Simulation summary

Calculations on tetragonal Hg₄TeSe₂S [I-42m] (temperature: 300) with PBEsol (remark: without scattering by electrons) yield a lattice thermal conductivity along the most conductive direction at 300 K from the Boltzmann transport equation with PBEsol of 0.79 W/m-K, a directionally averaged isotopically pure lattice thermal conductivity κ_lat at 300 K from the Boltzmann transport equation with the PBEsol functional of 0.78 W/m-K, a κ_lat (a axis, 300 K, PBEsol BTE) of 0.79 W/m-K, a lattice thermal conductivity along the b axis at 300 K from the Boltzmann transport equation with PBEsol of 0.79 W/m-K and a c-axis lattice thermal conductivity at 300 K (BTE, PBEsol) of 0.74 W/m-K.